Calculated properties

crystal; system; method; BEEF-vdW ensemble uncertainty in the H adsorption energy [eV]
antiperovskite Ni3InN; (100)-oriented surface, slab: large; the study of adsorption in BEEF-vdW (on RPBE's structures); 0.15